When Ba₂ZrSnO₆ [P4/mmm] is calculated with LDA, the volume of the unit cell (Z = 1) is 139.0 Å³.